Computed values

CaNiSi3 (I4mm) / DFT (r2SCAN) / principal EFG component Vzz at the Ca site: 1.31 ×10²¹ V/m² / Ca-site field-gradient asymmetry parameter: 0.00 / magnitude of CQ(Ca): 1.29 MHz / Ca NQR frequency ν_NQR (highest line): 0.277 MHz / principal EFG component Vzz at the Ni site: -1.83 ×10²¹ V/m² / Ni-site field-gradient asymmetry parameter: 0.00
RbBaUI6 (P-31c) / r²SCAN+U / principal EFG component Vzz at the Rb site: 0.37 ×10²¹ V/m² / Rb-site field-gradient asymmetry parameter: 0.00 / magnitude of CQ(Rb): 1.21 MHz / Rb NQR frequency ν_NQR (highest line): 0.603 MHz / principal EFG component Vzz at the Ba site: 2.39 ×10²¹ V/m² / Ba-site field-gradient asymmetry parameter: 0.00
Ga2Ag4Mg3 (C2/m) / DFT (r2SCAN) / principal EFG component Vzz at the Ga site: 2.93 ×10²¹ V/m² / Ga-site field-gradient asymmetry parameter: 0.40 / magnitude of CQ(Ga): 12.1 MHz / Ga NQR frequency ν_NQR (highest line): 6.22 MHz
Zn9Au3Y (C2/m) / DFT (r2SCAN) / principal EFG component Vzz at the Y site: 1.22 ×10²¹ V/m²
Mn2Si(P2O7)2 (C2/c) / r²SCAN+U / principal EFG component Vzz at the Mn site: -5.69 ×10²¹ V/m² / Mn-site field-gradient asymmetry parameter: 0.08 / magnitude of CQ(Mn): 45.4 MHz / Mn NQR frequency ν_NQR (highest line): 13.6 MHz / principal EFG component Vzz at the Si site: -1.12 ×10²¹ V/m² / Si-site field-gradient asymmetry parameter: 0.63
PdLi2TeO6 (Pnn2) / DFT (r2SCAN) / principal EFG component Vzz at the Te site: 3.82 ×10²¹ V/m² / Te-site field-gradient asymmetry parameter: 0.40
Pt2LaBa3O9 (C2/c) / DFT (r2SCAN) / principal EFG component Vzz at the La site: -3.66 ×10²¹ V/m² / La-site field-gradient asymmetry parameter: 0.66 / magnitude of CQ(La): 18.2 MHz / La NQR frequency ν_NQR (highest line): 3.73 MHz
Sn2AsSe (R-3m) / r²SCAN+rVV10 / principal EFG component Vzz at the Sn site: 1.55 ×10²¹ V/m² / Sn-site field-gradient asymmetry parameter: 0.00 / principal EFG component Vzz at the As site: 1.00 ×10²¹ V/m² / As-site field-gradient asymmetry parameter: 0.00 / magnitude of CQ(As): 7.54 MHz / As NQR frequency ν_NQR (highest line): 3.77 MHz
Zn2Au4CuY (R-3m) / DFT (r2SCAN) / principal EFG component Vzz at the Zn site: 3.58 ×10²¹ V/m² / Zn-site field-gradient asymmetry parameter: 0.00 / magnitude of CQ(Zn): 10.5 MHz / Zn NQR frequency ν_NQR (highest line): 3.16 MHz
MnNiAs (P-62m) / DFT (r2SCAN) / principal EFG component Vzz at the Mn site: 1.46 ×10²¹ V/m² / Mn-site field-gradient asymmetry parameter: 0.86 / magnitude of CQ(Mn): 11.6 MHz / Mn NQR frequency ν_NQR (highest line): 3.15 MHz / principal EFG component Vzz at the Ni site: 1.42 ×10²¹ V/m² / Ni-site field-gradient asymmetry parameter: 0.03
C9H15NO8 (P21) / r²SCAN+rVV10 / principal EFG component Vzz at the N site: -2.44 ×10²¹ V/m² / N-site field-gradient asymmetry parameter: 0.91 / magnitude of CQ(N): 1.21 MHz / N NQR frequency ν_NQR (highest line): 1.18 MHz
In2AuLa (Cmcm) / DFT (r2SCAN) / principal EFG component Vzz at the La site: 6.43 ×10²¹ V/m² / La-site field-gradient asymmetry parameter: 0.25 / magnitude of CQ(La): 32.0 MHz / La NQR frequency ν_NQR (highest line): 6.82 MHz / principal EFG component Vzz at the In site: 4.86 ×10²¹ V/m² / In-site field-gradient asymmetry parameter: 0.16